Computed values

- helvine (Mn₄Be₃Si₃O₁₂S): MS2 elastic stiffness constant C33 169 GPa, elastic stiffness constant C44 52.9 GPa, elastic stiffness constant C66 52.9 GPa
- orthorhombic radium silver tin sulfide (RaAg₂SnS₄) [#23]: r²SCAN+rVV10 V_zz at the S nucleus 11.3 ×10²¹ V/m², η_Q(S) 0.83, magnitude of C_Q(S) 19.0 MHz, highest zero-field quadrupole resonance frequency of the S nuclei 10.5 MHz